- Ti2Pd2GaSb in Ama2, orthorhombic, at 2.5 gigapascals: r2SCAN meta-GGA directionally averaged hole effective mass (harmonic mean) 0.930 m_0
- Al2BiAs in I-42d: HSE06+D3 calculated direct gap Eg^dir 1.49 eV, calculated band gap with SOC 1.14 eV, volumetric mass density 5.42 g/cm³, energy above the convex hull of competing phases 64 meV per atom